At the DFT (r2SCAN) level, Nb$_5$Sb$_4$ [No. 87] shows an rms Fermi velocity √⟨v_F²⟩ of 0.35 ×10⁶ m/s, an Allen–Dynes logarithmically averaged phonon energy of 16 meV, an Allen–Dynes root-mean-square phonon frequency ω$_2$ of 19 meV, a λ⟨(ħω)²⟩ of 130 meV², a phonon energy at 50% of the integrated e-ph coupling strength λ of 16 meV and a ħω_max of 32 meV. At the DFT (PBEsol) level, Hf$_5$Te$_4$ [No. 87] shows an rms Fermi velocity √⟨v_F²⟩ of 0.33 ×10⁶ m/s, an Allen–Dynes logarithmically averaged phonon energy of 10 meV, an Allen–Dynes root-mean-square phonon frequency ω$_2$ of 13 meV, a λ⟨(ħω)²⟩ of 68 meV², a phonon energy at 50% of the integrated e-ph coupling strength λ of 11 meV and a ħω_max of 24 meV. According to DFT (r2SCAN), CaLa4Te5 [I4/mmm] has an rms Fermi velocity √⟨v_F²⟩ of 0.57 ×10⁶ m/s, an Allen–Dynes logarithmically averaged phonon energy of 9.0 meV, an Allen–Dynes root-mean-square phonon frequency ω$_2$ of 10 meV, a λ⟨(ħω)²⟩ of 48 meV², a phonon energy at 50% of the integrated e-ph coupling strength λ of 8.8 meV and a ħω_max of 21 meV. According to DFT (r2SCAN), AlNi$_2$Tb$_2$ [No. 71] has an rms Fermi velocity √⟨v_F²⟩ of 0.44 ×10⁶ m/s, an Allen–Dynes logarithmically averaged phonon energy of 13 meV, an Allen–Dynes root-mean-square phonon frequency ω$_2$ of 16 meV, a λ⟨(ħω)²⟩ of 100 meV², a phonon energy at 50% of the integrated e-ph coupling strength λ of 14 meV and a ħω_max of 37 meV. At the DFT (r2SCAN) level, NiHoGe$_3$ [No. 65] shows an rms Fermi velocity √⟨v_F²⟩ of 0.71 ×10⁶ m/s, an Allen–Dynes logarithmically averaged phonon energy of 12 meV, an Allen–Dynes root-mean-square phonon frequency ω$_2$ of 15 meV, a λ⟨(ħω)²⟩ of 100 meV², a phonon energy at 50% of the integrated e-ph coupling strength λ of 12 meV and a ħω_max of 40 meV.